First-principles data

1. Ba$_2$C$_{19}$Mg$_6$Sc$_{10}$SiZr$_{14}$ (P-3m1): r2SCAN meta-GGA modulus of elasticity in shear 56 GPa, Young's modulus E 138 GPa
2. YB$_{12}$ (100) [Fm-3m] on top of Ca (100) [Fm-3m]: r2SCAN+rVV10 work of separation W$_{sep}$ 2.40 J m-2, closest atomic contact across the interface 2.41 Å, contact potential difference Φ(YB$_{12}$) − Φ(Ca) 2.29 eV
3. CuNiS$_4$Sn (Imma): r2SCAN + SOC m$_{orb}$(Ni) for M ∥ b 0.048 μ_B
4. MoZn5 (P-62m): r2SCAN meta-GGA B$_0$ 123 GPa
5. O$_{24}$P$_6$SbTi$_3$V$_2$ (R3), recoil-free γ-ray resonance absorption by antimony-121: r2SCAN meta-GGA isomer shift (IS) at the Sb site relative to InSb -10.14 mm/s, Sb quadrupole coupling constant 1.14 mm/s, zz component of the Sb electric-field-gradient tensor in its principal axis system -2.59 ×10²¹ V/m², Sb-site field-gradient asymmetry parameter 0.00
6. MoCr2C (Cmcm): r2SCAN meta-GGA CIELAB lightness L* 82, a* (CIELAB colour) 1, b* coordinate in CIELAB colour space 2, chroma (C*$_{ab}$) 2
7. B$_2$BaS$_4$ (P2$_1$/c): r2SCAN meta-GGA convex hull distance ΔE$_{hull}$ 12 meV per atom, cohesive energy of the solid 4.89 eV per atom, density 3.35 g/cm³
8. AuInO$_2$ (R-3m): DFT-LDA wavenumber of the lowest-lying optical phonon at the Brillouin zone centre (negative if imaginary) 92.78 1/cm
9. Au$_2$O$_4$Sr (I4$_1$/a), Sr$_\text{i}$ defect, chemical potential limit: equilibrium with host decomposition phases: r2SCAN with HSE06 band edges (remark: further charges may be stable) formation energy (charge +2, Fermi level at VBM) 1.94 eV, formation energy (charge +1, Fermi level at VBM) 4.21 eV
10. C$_6$H$_8$KN$_5$O$_2$ (C2/c): r2SCAN+rVV10 convex hull distance ΔE$_{hull}$ 199 meV per atom, cohesive energy of the solid 4.66 eV per atom, density 1.58 g/cm³
11. Zr3Ni8Cu (R3m): r2SCAN meta-GGA CIELAB lightness L* 82, a* (CIELAB colour) 1, b* coordinate in CIELAB colour space 4, chroma (C*$_{ab}$) 4
12. Al$_3$CoGe$_2$Sc$_3$ (P-62m): r2SCAN meta-GGA Sc 3d projected DOS at the Fermi level (states/eV per Sc atom) 0.48, Co 3d projected DOS at the Fermi level (states/eV per Co atom) 0.48, Al 3p projected DOS at the Fermi level (states/eV per Al atom) 0.13, Ge 4s projected DOS at the Fermi level (states/eV per Ge atom) 0.009, Ge 4p projected DOS at the Fermi level (states/eV per Ge atom) 0.067